Computed values

Compound & Space group & Theory & States at the Fermi level [per eV per atom] \\
\hline
GdAuAl4Ge2 (gadolinium gold aluminum germanide) & #166 & r2SCAN meta-GGA & 0.19 \\